AgPtO2 in P2/m
functional: DFT-r2SCAN
elastic stiffness C11: 175 GPa
elastic stiffness C12: 84.7 GPa
elastic stiffness C13: 119 GPa
elastic stiffness C22: 260 GPa
elastic stiffness C23: 108 GPa
elastic stiffness C33: 235 GPa

orthorhombic SnSiP in Cmcm, orthorhombic
functional: r2SCAN+rVV10
elastic stiffness C44: 65.7 GPa
elastic stiffness C55: 25.2 GPa
elastic stiffness C66: 11.8 GPa

Ca2Au3Ga in Cm
functional: DFT-r2SCAN
elastic stiffness C46: 3.9 GPa

triclinic C7H9N2NaO6 in P-1, triclinic
functional: r2SCAN+rVV10
elastic stiffness C45: 1.8 GPa
elastic stiffness C46: 0.1 GPa
elastic stiffness C56: 0.2 GPa